Formula & Symmetry & Theory & r2SCAN isobaric heat capacity at room temperature [J/(mol K)] \\
\hline
LaFe$_{2}$P$_{2}$ & No. 139 & r²SCAN, quasi-harmonic to first order, at constant pressure, with the electrons' part, if any & 115.5 \\
InSCl & No. 59 & r²SCAN+rVV10, quasi-harmonic to first order, at constant pressure, with the electrons' part, if any & 70.5 \\
ZrFe4Al & F-43m & r²SCAN, quasi-harmonic to first order, at constant pressure, with the electrons' part, if any & 145.8 \\
scheelite ZrGeO$_{4}$ & - & r²SCAN, quasi-harmonic to first order, at constant pressure, with the electrons' part, if any & 108.0 \\